Computed values

Q: What does DFT-PBEsol give for niobium subcarbide (P3̄m1)?
A: The volume of the conventional unit cell (Z = 1) is 41.43 Å³.

Q: What does DFT (r2SCAN) give for ScB₁₂C₂ (Imma)?
A: The volume of the conventional unit cell is 437.4 Å³, the number of formula units Z is 4 and the volume per atom is 7.290 Å³.